Calculated properties

Task: estimate the the RPA on formation and cohesion (on r2SCAN's orbitals) result for lithium niobite (LiNbO₂).
Answer: cohesive energy by the RPA 5.90 eV per atom and formation energy by the RPA -2.572 eV per atom

Q: What does the RPA on formation and cohesion (on r2SCAN's orbitals) give for monoclinic B₃O₆Sb in #5?
A: The cohesive energy by the RPA is 5.74 eV per atom and the formation energy by the RPA is -2.31 eV per atom.

Q: What does the RPA on formation and cohesion (on r2SCAN's orbitals) give for tetragonal strontium hafnium titanium oxide (Sr₄HfTiO₈) in #127?
A: The cohesive energy by the RPA is 6.01 eV per atom.

Task: estimate the the RPA on formation and cohesion (on r2SCAN's orbitals) result for delafossite CuO₂Y in #166.
Answer: cohesive energy by the RPA 5.76 eV per atom and formation energy by the RPA -2.65 eV per atom

Q: What does the RPA on formation and cohesion (on r2SCAN's orbitals) give for tetragonal Cu₂O₅S₂Sc₂Sr₃ in #139?
A: The cohesive energy by the RPA is 5.31 eV per atom and the formation energy by the RPA is -2.69 eV per atom.

Task: estimate the the RPA on formation and cohesion (on r2SCAN's orbitals) result for L21 GaNi₂Ti.
Answer: cohesive energy by the RPA 4.50 eV per atom